Task: estimate the r2SCAN result for ZnHgSTe(11-20) (P3m1) (8.6 Å slab).
Answer: surface energy 0.20 J/m^2

Q: What does r2SCAN give for Mg₂Pt₅Zn₃ (Pmmm)?
A: The electrical resistivity at 300 K is 3.7 μΩ·cm.